Ga<sub>2</sub>Ta<sub>4</sub>N [Pbam, No. 55] by DFT (PBEsol) -> conventional cell volume (Z = 2) 213.0 Å³
LiLaZrTiO6 [P2/m] by MACE-MPA-0 (machine-learned potential) -> unit cell volume 126.9 Å³, number of formula units Z 1
delafossite PdCoO<sub>2</sub> by r2SCAN0 -> volume of the conventional unit cell (hexagonal axes, Z = 3) 120.5 Å³
Cd<sub>4</sub>TeS<sub>3</sub> [R3m, No. 160] by r2SCAN+rVV10 -> cell volume V (hexagonal axes) 653.0 Å³, number of formula units Z 3
beta-Al2TiO5 [Cmcm] by r2SCAN meta-GGA -> cell volume (Z = 4) 324.8 Å³
Sc2TeSe [P-6m2] by PET-OMat-S (machine-learned potential) -> unit cell volume 92.85 Å³, number of atoms in the cell 4, volume per atom 23.21 Å³
SrSnO2 [P4/nmm] by r2SCAN meta-GGA -> unit cell volume (8 atoms) 182.7 Å³
BeZn<sub>3</sub>S<sub>4</sub> [R3m, No. 160] by r2SCAN meta-GGA -> unit-cell volume (hexagonal axes) 439.2 Å³, number of formula units Z 3
Zr<sub>3</sub>HfMg<sub>2</sub>N<sub>6</sub> [P-1, No. 2] by r2SCAN meta-GGA -> unit cell volume (24 atoms) 275.5 Å³
AlInN<sub>2</sub> [Cm, No. 8] by DFT (PBE) -> unit-cell volume 210.4 Å³, number of formula units Z 4, volume per atom 13.15 Å³
Cu<sub>3</sub>CaGe<sub>4</sub>O<sub>12</sub> [Im-3, No. 204] by r2SCAN+U -> unit cell volume (Z = 2) 376.4 Å³
Cs2MgZnAg2S4 [C222] by optB88-vdW -> unit cell volume 533.0 Å³, number of formula units Z 2, volume per atom 26.65 Å³
LiWO3 [R3c] by r2SCAN meta-GGA -> volume of the unit cell (hexagonal axes) 311.7 Å³, number of formula units Z 6
hexagonal NiCoP [P-62m, No. 189] by DFT (PBE) -> volume of the conventional unit cell (9 atoms) 97.47 Å³
Tl2BaSn2Te4 [C2/m] by HSE06 hybrid DFT -> conventional cell volume 668.7 Å³, number of atoms in the cell 18, volume per atom 37.15 Å³
Ga<sub>5</sub>Zn [Cmmm, No. 65] by r2SCAN meta-GGA -> volume of the unit cell (12 atoms) 206.0 Å³
Y2SnTe4 [C2/m] by DFT (PBEsol) -> conventional cell volume (14 atoms) 478.9 Å³, volume per atom 34.21 Å³
ScMoO5 [C2/c] by r2SCAN+U -> unit cell volume (Z = 4) 452.5 Å³, volume per atom 16.16 Å³
Cu<sub>2</sub>GeS<sub>3</sub> [Cmc2<sub>1</sub>, No. 36] by r2SCAN meta-GGA -> cell volume V 439.0 Å³, number of atoms in the cell 24
zincblende AlP by SevenNet-l3i5 (machine-learned potential) -> cell volume (Z = 4) 166.4 Å³
PtMg<sub>2</sub>Li [Fm-3m, No. 225] by r2SCAN meta-GGA -> cell volume (Z = 4) 259.8 Å³
TiMn2 [P63/mmc] by MACE-MPA-0 (machine-learned potential) -> conventional cell volume (Z = 4) 152.1 Å³
CuAg<sub>7</sub> [Fm-3m, No. 225] by MACE-MPA-0 (machine-learned potential) -> unit cell volume (Z = 4) 556.2 Å³
RbAg3O2 [P-3m1] by DFT (PBE) -> unit cell volume (Z = 1) 155.7 Å³, volume per atom 25.96 Å³
demicheleite-(Br) (BiSBr) by PET-OMat-S+D3(BJ) (machine-learned potential) -> unit-cell volume 322.2 Å³, number of formula units Z 4
GaAl<sub>2</sub>InP<sub>3</sub>As [Pm, No. 6] by DFT (PBEsol) -> unit-cell volume 177.0 Å³, number of formula units Z 1
Zr<sub>4</sub>Se<sub>2</sub>TeS<sub>5</sub> [Cm, No. 8] by rVV10 -> unit cell volume (24 atoms) 606.4 Å³, volume per atom 25.27 Å³
SnGeSi<sub>4</sub> [P3m1, No. 156] by PET-OMAD-S (machine-learned potential) -> cell volume V (12 atoms) 271.0 Å³
Al<sub>7</sub>Ni<sub>3</sub>Pt<sub>2</sub>Rh<sub>2</sub> [P4/mmm, No. 123] by DFT-LDA -> unit-cell volume 176.5 Å³, number of atoms in the cell 14
ZnMg<sub>3</sub>S<sub>4</sub> [P3m1, No. 156] by MACE-MPA-0 (machine-learned potential) -> volume of the unit cell 179.6 Å³, number of formula units Z 1, volume per atom 22.44 Å³
Hf<sub>7</sub>C<sub>5</sub>Bi<sub>4</sub> [P-3m1, No. 164] by r2SCAN meta-GGA -> unit cell volume (Z = 1) 299.7 Å³
Y<sub>2</sub>SiBr<sub>2</sub> [R-3m, No. 166] by r2SCAN+rVV10 -> cell volume (hexagonal axes, Z = 3) 427.7 Å³